According to r2SCAN meta-GGA, Rh3PbRb2F12 [R-3m, #166] has a site moments (Rh) of 0.25 μB.

At the r2SCAN meta-GGA level, ScLaP [P4/nmm, #129] shows a site moments (La) of 0.24 μB and a site moments (Sc) of 0.19 μB.